BaGeSiS4 [P21/m], Ge vacancy, under the most favorable growth conditions for the defect by r²SCAN+rVV10 with HSE06 band edges → charge-state +2 formation energy (EF at the VB maximum) 0.57 eV, charge-state +1 formation energy (EF at the VB maximum) 1.76 eV, charge-state 0 formation energy (EF at the VB maximum) 1.99 eV, charge-state -1 formation energy (EF at the VB maximum) 3.39 eV, charge-state -2 formation energy (EF at the VB maximum) 4.46 eV
ZnInAsTe [R3m] by B3LYP → calculated minimum direct energy gap 1.146 eV